DFT-r2SCAN predicts that Mg4PdAl (I422) has a lattice constant a of 6.725 Å, a lattice constant c of 5.185 Å, a density of 3.266 g/cm³ and a mean distance to the nearest neighbour of 2.754 Å.

DFT-r2SCAN gives MgZrSb (P4/nmm) a phonon-limited resistivity at 300 K of 14.9 μΩ cm.

the RPA on a reaction (on r2SCAN's orbitals, with some energies from r2SCAN+rVV10) gives HfZr3Se6 (C2/m) (remark: from its rivals) a mean voltage with Li down to 0.05 V by the RPA of 0.92 V.

DD-RSH-CAM gives O vacancy in Ca2Mg(PO4)2·2H2O (P-1) (site 2i at 0.07 0.95 0.28) (remark: further charges may be stable) a transition level above valence band (+2/0) of 4.60 eV and a transition level below conduction band (+2/0) of 5.31 eV.

DFT-r2SCAN gives Ta2Ge (I4/mcm) a phonon-limited resistivity at 300 K of 57.0 μΩ cm. Experimentally, Ta2Ge (phase not stated) has a resistivity of 330 μΩ cm (298 K).

DFT-r2SCAN gives monoclinic LiYO2 (P21/c) an electron density of states mass of 0.50 m_e, an effective density of conduction states at 300 K of 8.9e+18 per cm³, a distance to the next conduction band of 1.06 eV, a hole mass of 1.9 m_e, a hole density of states mass of 5.8 m_e and an effective density of valence states at 300 K of 3.5e+20 per cm³.

DFT-r2SCAN gives HfZrGeC (P-6m2) a bulk modulus of 159 GPa.

r2SCAN+D3(BJ) gives InAlTe3 (Cmc21) a mean electron effective mass of 0.51 m_e.

r2SCAN+U + spin-orbit coupling gives holes in O1-NiO2 (P-3m1) (remark: The undoped crystal's own electrons and holes change the coefficient by 10 μV/K or more up to 10¹⁸ per cm³ at 900 K, and the second set's often at heavier doping and lower temperature too. Those values hang on the gap, and on giving electrons and holes the same relaxation time. HSE06 gives these bands a gap of 2.49 eV) a Seebeck coefficient at 300 K (doping 1e+18 per cm³) of 777 μV/K, a Seebeck coefficient at 300 K (doping 1e+19 per cm³) of 579 μV/K, a Seebeck coefficient at 300 K (doping 1e+20 per cm³) of 381 μV/K and a Seebeck coefficient at 300 K (doping 1e+21 per cm³) of 185 μV/K.

DFT-r2SCAN predicts that Ag2PdSn (P21/m) (under +1.5% shear between [010] and [100]) has a mean distance to the nearest neighbour of 2.809 Å, a shortest distance from Pd to its first shell of neighbours of 2.767 Å and a longest distance from Pd to its first shell of neighbours of 3.061 Å.

DFT-PBEsol gives Mo2O3 (R-3c) (+0.5% uniaxial strain along [11-20]) a density of states within about 0.2 eV of the Fermi level of 0.158 states/eV per atom, an energy relative to the unstrained cell of 0.256 meV/atom and a uniaxial stress, positive in tension of 1.537 GPa.

r2SCAN+rVV10 gives amorphous Hf85Si15 oxynitride with 50% N (remark: a learned potential made the glass; this method failed its lab check; its conductivities tend to be low) a Allen-Feldman thermal conductivity at 300 K of 0.761 W/(m K) and a thermal diffusivity at 300 K of 0.316 mm²/s.

r2SCAN+rVV10 with HSE06 band edges gives an orthorhombic BaZnF4(010)/orthorhombic PdS2(001) heterostructure a valence offset (film less substrate) of -3.80 eV and a conduction offset (film less substrate) of 2.46 eV.

r2SCAN with HSE06 band edges predicts that H_i in Li4P2S6 (lithium hexathiohypodiphosphate) (P-3m1) (optimal growth conditions for forming the defect) (remark: further charges may be stable) has a formation energy with Fermi level in mid gap of 1.64 eV.

DFT-r2SCAN predicts that Ga3B3As4Bi2 (P3m1) (+3% strain applied along the [11-20] axis) has a volume of 21.0 Å³/atom.

r2SCAN+rVV10 with HSE06 band edges predicts that O_I in Re6Se7I4 (R3c) (6a site (0, 0, 0.14), in equilibrium with the host's decomposition products) has a formation energy with Fermi level at valence band top (charge +1) of 1.69 eV, a formation energy with Fermi level at valence band top (charge 0) of 1.35 eV and a formation energy with Fermi level at valence band top (charge -1) of 1.93 eV.